Simulation summary

Formula  Space group  Functional  Result
BeGeW$_2$Te$_6$  No. 2  r2SCAN+rVV10  cell volume V 1651 Å³; number of formula units Z 6
NbMnRuAl  F-43m  PBEsol  unit cell volume (16 atoms) 219.9 Å³